{"formula": "PtGe3", "sg": "Pm-3m, #221", "xc": "r²SCAN", "formation energy [eV/atom]": 0.1}
{"formula": "ScTe", "sg": "Fm-3m, #225", "experimental value": "ScTe (hexagonal, P63/mmc): density = 5.65 g/cm³ (298 K)", "xc": "r²SCAN", "density [g/cm³]": 5.61, "states at Fermi level [per eV per atom]": 0.739}
{"formula": "Ag2HgGeSe2S2", "sg": "Fmm2, #42", "xc": "r²SCAN+rVV10 shifted to the HSE06 gap", "computed onset above band gap [eV]": 0.04, "onset of direct absorption at 10 per μm [eV]": 2.12, "direct absorption at 589 nm [per μm]": 9.8, "efficiency of an ideal solar cell 0.5 μm thick by direct absorption [%]": 25.4}
{"formula": "DyRhBi", "sg": "P-62m, #189", "xc": "r²SCAN", "reflectance (450 nm) [%]": 47, "reflectance (550 nm) [%]": 43, "reflectance (633 nm) [%]": 44, "reflectance (650 nm) [%]": 45}
{"formula": "La2(SeO3)3", "sg": "Pnma, #62", "case": "absolute temperature 300 K", "xc": "r²SCAN", "frequency below which heat is carried (50%) [cm-1]": 38, "frequency below which heat is carried (90%) [cm-1]": 182}
{"formula": "AgInF5", "sg": "Immm, #71", "xc": "r²SCAN", "largest spin moment within a sphere [μB]": 0.56}
{"formula": "SnBiP2", "sg": "R-3m, #166", "xc": "r²SCAN", "mean Bader charge (Sn) [e]": 0.94, "mean Bader charge (Bi) [e]": 0.82, "mean Bader charge (P) [e]": -0.88}
{"formula": "V4Mn5Ru", "sg": "P4/mmm, #123", "xc": "r²SCAN", "permittivity at 633 nm (ε1)": 10, "permittivity at 633 nm (ε2)": 22}
{"formula": "NiPtZn2", "sg": "I4/mmm", "xc": "r²SCAN", "nearest neighbours (Ni–Zn) [Å]": 2.59, "nearest neighbours (Pt–Zn) [Å]": 2.59}
{"formula": "orthorhombic AgInS2", "case": "Ni atom occupying an In lattice site", "xc": "r²SCAN with HSE06 band edges", "remark": "further charges may be stable", "transition level above valence band (0/-1) [eV]": 0.95, "transition level below conduction band (0/-1) [eV]": 0.66}
{"formula": "Cu3Si", "sg": "Pmmn", "xc": "r²SCAN", "unscreened plasma energy of free electrons [eV]": 7.23, "least unscreened plasma energy over polarisations [eV]": 6.53, "plasmonic quality −ε1/ε2 at 633 nm": 0.16, "sunlight absorbed by an opaque piece [%]": 32, "daylight through a 10 nm film [%]": 37, "mean interband ε2 from 800 to 2500 nm": 20}
{"formula": "MgZnGeO4", "sg": "P4122, #91", "xc": "r²SCAN", "nearest neighbours (Ge–O) [Å]": 1.78, "nearest neighbours (Mg–O) [Å]": 2.06, "nearest neighbours (Zn–O) [Å]": 2.09}
{"formula": "NaYSe2", "sg": "P-3m1", "xc": "HSE", "computed smallest direct gap [eV]": 3.607}
{"formula": "BaWO4-II", "case": "Ta atom occupying a W lattice site, Wyckoff position 4e at (0.01, 0.16, 0.42)", "xc": "r²SCAN with HSE06 band edges", "remark": "further charges may be stable", "transition level below conduction band (+2/+1) [eV]": 4.30, "transition level above valence band (+1/-1) [eV]": 1.26, "transition level below conduction band (+1/-1) [eV]": 3.87}
{"formula": "Ca4EuO(BO3)3", "sg": "Cm, #8", "xc": "HSE", "computed band gap [eV]": 3.5}
{"formula": "Li4Sr3Sb4", "sg": "Immm, #71", "xc": "r²SCAN+rVV10", "colour CIELAB (L*)": 64, "colour CIELAB (a*)": 0.00, "colour CIELAB (b*)": -7, "colour CIELAB (C*)": 7}
{"formula": "WCu2Ni", "sg": "P4/mmm, #123", "xc": "r²SCAN", "lowest optical phonon at the zone centre (negative if imaginary) [cm⁻¹]": 78.22}
{"formula": "Ca2NiIr3Ge4", "sg": "P-4m2, #115", "xc": "r²SCAN", "hydrostatic bulk modulus [GPa]": 132}
{"formula": "ZnCuP", "sg": "P-62m, #189", "xc": "GGA-PBEsol", "density of states within about 0.2 eV of the Fermi level [states/eV per atom]": 0.295}
{"formula": "YScGaAl", "sg": "F-43m, #216", "xc": "r²SCAN", "colour CIELAB (L*)": 81, "colour CIELAB (a*)": -1, "colour CIELAB (b*)": 1, "colour CIELAB (C*)": 1}
{"formula": "Ti2NbC3", "sg": "Pnma", "xc": "r²SCAN", "elastic constant (C44) [GPa]": 199, "elastic constant (C55) [GPa]": 227, "elastic constant (C66) [GPa]": 201}
{"formula": "WMo2S4Te2", "sg": "Cm, #8", "case": "ε_[010] = +1%, uniaxial", "xc": "rVV10", "lattice constant a [Å]": 13.36, "lattice constant b [Å]": 3.372, "lattice constant c [Å]": 10.29, "density [g/cm³]": 6.571, "mean distance to the nearest neighbour [Å]": 2.501, "shortest distance from S to its first shell of neighbours [Å]": 2.413}
{"formula": "HfZr3O8", "sg": "P-1, #2", "xc": "r²SCAN", "energy above hull [meV/atom]": 0.0, "cohesive energy [eV/atom]": 7.60, "density [g/cm³]": 6.84, "formation energy with spin-orbit coupling [eV/atom]": -3.756}
{"formula": "TbNiGa4", "sg": "Cmcm", "xc": "r²SCAN", "remark": "4f moments left out", "net magnetic moment [μB/atom]": 0.0}